First-principles data

We ran r²SCAN on Na$_3$Mn$_2$SbO$_6$ [C2/m, monoclinic] and found that its D$_{calc}$ is 4.70 g/cm3, its decomposition energy ΔE$_d$ (compound minus competing phases) is 46 meV atom⁻¹ and its atomization energy per atom is 4.32 eV/atom. We ran r2SCAN+rVV10 on Tl$_2$Ag$_2$SiS$_4$ [Ibam, orthorhombic] and found that its D$_{calc}$ is 6.23 g/cm3 and its atomization energy per atom is 3.65 eV/atom. We ran r²SCAN on chalcopyrite CuGaTe$_2$ [I-42d, tetragonal] and found that its D$_{calc}$ is 5.90 g/cm3, its decomposition energy ΔE$_d$ (compound minus competing phases) is -36 meV atom⁻¹ and its atomization energy per atom is 3.16 eV/atom. In experiments on it, the density is 5.99 g/cm³ (chalcopyrite) and the cohesive energy is 3.239 eV per atom (heat of atomization). We ran r2SCAN+rVV10 on the cesium potassium silver arsenide Cs$_2$K$_3$AgAs$_2$ [R3m, rhombohedral] and found that its D$_{calc}$ is 3.88 g/cm3, its decomposition energy ΔE$_d$ (compound minus competing phases) is 5 meV atom⁻¹ and its atomization energy per atom is 2.19 eV/atom. We ran r²SCAN on La2Fe2Co12Zn3 [R3m] and found that its D$_{calc}$ is 8.20 g/cm3, its decomposition energy ΔE$_d$ (compound minus competing phases) is 94 meV atom⁻¹, its atomization energy per atom is 4.18 eV/atom and its DOS at the Fermi level is 0.57 per eV per atom. When the strontium copper uranium oxide Sr$_2$CuUO$_6$ [P2/m, monoclinic] is calculated with r2SCAN+U, the D$_{calc}$ is 6.92 g/cm3 and the decomposition energy ΔE$_d$ (compound minus competing phases) is 94 meV atom⁻¹. When Li5Al6H5 [I4/mmm] is calculated with r2SCAN+rVV10, the D$_{calc}$ is 1.85 g/cm3, the decomposition energy ΔE$_d$ (compound minus competing phases) is 73 meV atom⁻¹, the atomization energy per atom is 2.87 eV/atom and the DOS at the Fermi level is 0.16 per eV per atom. When the copper palladium chloride CuPd$_2$Cl$_6$ [P-1, triclinic] is calculated with r2SCAN+rVV10, the D$_{calc}$ is 3.94 g/cm3 and the atomization energy per atom is 3.03 eV/atom.